Computed values

compound  space group  method  result
triclinic AgZn3InS5  P1, triclinic  MACE-MPA-0 (machine-learned potential)  unit cell volume (20 atoms) 443.9 Å³; volume per atom 22.19 Å³
trigonal GaHfN  P3m1, trigonal  r²SCAN  unit cell volume 1075 Å³; number of formula units Z 26
cubic PdPt3Sn8  Pm-3m, cubic  TM  unit cell volume 267.2 Å³; number of atoms in the cell 12
cubic ZrPdNiSn  F-43m, cubic  r²SCAN  unit cell volume (16 atoms) 267.8 Å³; volume per atom 16.74 Å³
Nb8C  P4/mmm  r²SCAN  unit cell volume (Z = 1) 150.8 Å³
LuVO4  Cmcm  r²SCAN  unit cell volume 343.0 Å³; number of atoms in the cell 24
orthorhombic Ta3MoRh2Co2  Fmm2, orthorhombic  PET-OMat-S (machine-learned potential)  unit cell volume (Z = 4) 472.9 Å³
CoRhNiAg  Cmm2  PET-OMat-S (machine-learned potential)  unit cell volume 109.7 Å³; number of atoms in the cell 8
tetragonal Pd2CuGa  I4/mmm, tetragonal  r²SCAN  unit cell volume 109.6 Å³; number of formula units Z 2
orthorhombic K2UAs2O9  Pmmn, orthorhombic  r²SCAN  unit cell volume (56 atoms) 939.7 Å³
trigonal Ni2AgAl3  P3m1, trigonal  PBEsol  unit cell volume (6 atoms) 82.29 Å³
orthorhombic PuSi  Pnma, orthorhombic  HSE06  unit cell volume (8 atoms) 180.9 Å³; volume per atom 22.62 Å³
tetragonal Ta4Mn  I4/m, tetragonal  r²SCAN  unit cell volume (10 atoms) 165.7 Å³
hexagonal Hf3Zr3PdSb2  P-62m, hexagonal  PET-OMat-S (machine-learned potential)  unit cell volume 195.0 Å³; number of atoms in the cell 9; volume per atom 21.67 Å³
AsSe2  P21  r2SCAN+rVV10  unit cell volume (Z = 8) 615.1 Å³
GeSiO4  Cmmm  r²SCAN  unit cell volume 103.0 Å³; number of atoms in the cell 12; volume per atom 8.580 Å³
monoclinic Mo4SSe7  Pm, monoclinic  CHGNet 0.3.0+D3(BJ) (machine-learned potential)  unit cell volume 233.4 Å³; number of formula units Z 1
orthorhombic NiZn2  Pnma, orthorhombic  r²SCAN  unit cell volume (Z = 4) 147.1 Å³; volume per atom 12.26 Å³
Fe2S2O9  Fdd2  PBE+U  unit cell volume (Z = 8) 1782 Å³; volume per atom 17.13 Å³
cubic CoNiZnGe  F-43m, cubic  r2SCAN+rVV10  unit cell volume 187.3 Å³; number of atoms in the cell 16
tetragonal Ca2PtSn  P4/mmm, tetragonal  r2SCAN+SOC  unit cell volume 97.52 Å³; number of formula units Z 1; volume per atom 24.38 Å³
trigonal ScSb5Te9  P3m1, trigonal  rVV10  unit cell volume 504.2 Å³; number of formula units Z 1
orthorhombic LaPdSn4  Cmcm, orthorhombic  r²SCAN  unit cell volume 619.4 Å³; number of formula units Z 4; volume per atom 25.81 Å³
monoclinic NaTlCdS2  C2/m, monoclinic  PBEsol  unit cell volume (Z = 4) 501.8 Å³
wurtzite ZnTe  P6_3mc, hexagonal  PBE  unit cell volume 117.5 Å³; number of atoms in the cell 4; volume per atom 29.36 Å³
cubic CaIn3  Pm-3m, cubic  revTPSS  unit cell volume (4 atoms) 99.00 Å³
trigonal Ge5Si  P-3m1, trigonal  PBEsol  unit cell volume 267.2 Å³; number of formula units Z 2
Fe4Pt5  I4/mmm  r²SCAN  unit cell volume 255.8 Å³; number of formula units Z 2
BaBiO3  Pm-3m  PBEsol  unit cell volume (5 atoms) 83.12 Å³
tetragonal SrGaAlS4  P4/nbm, tetragonal  optB88-vdW  unit cell volume 332.7 Å³; number of atoms in the cell 14
trigonal PbCdSSe  P3m1, trigonal  PET-MAD-S 1.6 (machine-learned potential)  unit cell volume (Z = 1) 128.5 Å³
Li2CuO2  C2/m  r²SCAN  unit cell volume 91.20 Å³; number of formula units Z 2